Simulation summary

## wolframite indium niobate
GW (G0W0 from HSE06) results
calculated band gap: 5.23 eV